First-principles data

crystal  symmetry  theory  result
Sc3RhAu2  P4/mmm  DFT-r2SCAN  resistivity times mean free path along worst axis 14.4 ×10⁻¹⁶ Ω m²
hexagonal Lu5Ge3O  P63/mcm  DFT-r2SCAN  resistivity times mean free path along worst axis 55.4 ×10⁻¹⁶ Ω m²
Ta2AlC MAX phase  -  DFT-r2SCAN  resistivity times mean free path along worst axis 49.3 ×10⁻¹⁶ Ω m²
orthorhombic Sc2Co2In  Cmmm  DFT-r2SCAN  resistivity times mean free path along worst axis 35.7 ×10⁻¹⁶ Ω m²; spin polarisation of current 32 %
orthorhombic Hf2CuN  Cmcm  DFT-r2SCAN  resistivity times mean free path along worst axis 37.0 ×10⁻¹⁶ Ω m²
K3Au2  Immm  DFT-r2SCAN  resistivity times mean free path along worst axis 51.2 ×10⁻¹⁶ Ω m²
tetragonal Pd4Ag3Sb  I4/mmm  DFT-r2SCAN  resistivity times mean free path along worst axis 18.0 ×10⁻¹⁶ Ω m²
tetragonal Ca4PdPt3  P4/mmm  DFT-r2SCAN  resistivity times mean free path along worst axis 42.8 ×10⁻¹⁶ Ω m²
tetragonal YHf4Ru5  P4/mmm  DFT-r2SCAN  resistivity times mean free path along worst axis 25.7 ×10⁻¹⁶ Ω m²
orthorhombic YNi2AsN  Cmcm  DFT-r2SCAN  resistivity times mean free path along worst axis 17.1 ×10⁻¹⁶ Ω m²
monoclinic CaAg2InF8  P2/m  DFT-r2SCAN  resistivity times mean free path along worst axis 528 ×10⁻¹⁶ Ω m²; spin polarisation of current -100 %
hexagonal Co7B3  P63mc  DFT-r2SCAN  resistivity times mean free path along worst axis 21.7 ×10⁻¹⁶ Ω m²; spin polarisation of current 67 %